DFT results

[PBE] La2S3 (space group Pnma): crystal density = 4.90 g/cc, decomposition energy ΔEd (compound minus competing phases) = -47 meV atom⁻¹, atomization energy per atom = 5.73 eV/atom; vs experiment: density 4.9 g/cm³ (α, pycnometry); La2S3 (phase not stated): cohesive energy 6.04 eV per atom (heats of formation)